Simulation summary

rVV10 gives trigonal MoHfTaS6 in #156 a min. optical phonon freq. at Γ (imag. as negative) of 17.34 1/cm.
PBEsol predicts that monoclinic GaAl2Zn6V3 in #12 (external pressure of 4 GPa) has a min. optical phonon freq. at Γ (imag. as negative) of 126.3 1/cm.
PBEsol predicts that orthorhombic Mo5Ta in #65 has a min. optical phonon freq. at Γ (imag. as negative) of 161.8 1/cm.
PBEsol gives orthorhombic NiCoZrHf in #38 a min. optical phonon freq. at Γ (imag. as negative) of 110.3 1/cm.
PET-OMat-S (machine-learned potential) gives hexagonal FeMn5 in #189 a min. optical phonon freq. at Γ (imag. as negative) of 158.5 1/cm.
r²SCAN predicts that chalcopyrite InAgS2 has a min. optical phonon freq. at Γ (imag. as negative) of 31.74 1/cm.
PBEsol predicts that trigonal Sb2AlAs3 in #164 has a min. optical phonon freq. at Γ (imag. as negative) of 21.57 1/cm.
PET-MAD-S 1.6 (machine-learned potential) gives orthorhombic InAlRaTe4 in #23 ([100] axis strained uniaxially by +1.2%) a min. optical phonon freq. at Γ (imag. as negative) of 20.71 1/cm.
PBEsol predicts that NbTiVSi6 in Fmm2 has a min. optical phonon freq. at Γ (imag. as negative) of 128.4 1/cm, a dimensionless electron–phonon coupling λel-ph of 0.383 and an electron mean free path at room temperature of 6.760 nm.
PET-OMat-S (machine-learned potential) gives tetragonal Al3CoPt2 in #123 a min. optical phonon freq. at Γ (imag. as negative) of 49.66 1/cm.
r²SCAN+D4 gives trigonal ZnBa2H6 in #164 (+2.4% (0001) biaxial strain) a min. optical phonon freq. at Γ (imag. as negative) of 97.82 1/cm, a mean high-frequency relative permittivity of 5.211 and a long-wavelength refractive index n∞ averaged over polarisation directions of 2.283.
MEAM (force field) predicts that VPd3 in Pm-3m (+2.4% biaxial strain in the (111) plane, other dimensions held) (remark: not the ground state) has a min. optical phonon freq. at Γ (imag. as negative) of 122.2 1/cm.
r²SCAN+rVV10 predicts that PtTe5 in Cmmm (at 4.5 GPa) has a min. optical phonon freq. at Γ (imag. as negative) of 35.68 1/cm.
PBEsol gives monoclinic Pt6SiGe3 in #12 ([100] axis strained uniaxially by +1.6%) a min. optical phonon freq. at Γ (imag. as negative) of 53.57 1/cm.
PBEsol gives Rb2TlKH4 in Cmmm (on the lattice of CsRb2KH4) a min. optical phonon freq. at Γ (imag. as negative) of -266.1 1/cm.
MACE-MPA-0 (machine-learned potential) predicts that tetragonal InAuNi2 in #119 has a min. optical phonon freq. at Γ (imag. as negative) of 90.36 1/cm.
PBEsol predicts that orthorhombic YLaSe3 in #62 has a min. optical phonon freq. at Γ (imag. as negative) of 24.87 1/cm, a mean high-frequency relative permittivity of 8.440 and a long-wavelength refractive index n∞ averaged over polarisation directions of 2.905.
r²SCAN predicts that KNaPb2Br6 in R3 (+2.4% uniaxial strain along [1-100], other dimensions held) has a min. optical phonon freq. at Γ (imag. as negative) of 40.07 1/cm, a mean high-frequency relative permittivity of 3.759 and a long-wavelength refractive index n∞ averaged over polarisation directions of 1.939.
HSE06 predicts that SrFeCoSi2 in I-4m2 (+0.75% biaxial strain in the (001) plane) has a min. optical phonon freq. at Γ (imag. as negative) of 143.9 1/cm.
HSE06 predicts that cubic SnPtCuSc in #216 has a min. optical phonon freq. at Γ (imag. as negative) of 84.36 1/cm.
LDA gives rhombohedral TlLiO in #166 a min. optical phonon freq. at Γ (imag. as negative) of 41.32 1/cm.
Stillinger-Weber (force field) gives Cd4Zn3S6Se in R3m a min. optical phonon freq. at Γ (imag. as negative) of 35.14 1/cm.
GFN1-xTB (tight binding) predicts that cubic TiS2 in Fd-3m (+6.75% shear strain between [110] and [001]) has a min. optical phonon freq. at Γ (imag. as negative) of -39.06 1/cm.
PBEsol predicts that monoclinic Zn3MgTe4 in #6 has a min. optical phonon freq. at Γ (imag. as negative) of 37.09 1/cm.